Formula & Space group & Theory & Cell volume [Å³] & Number of formula units Z \\
\hline
SbGa₃N₂P₂ & P3m1 & r2SCAN & 132.6 & 1 \\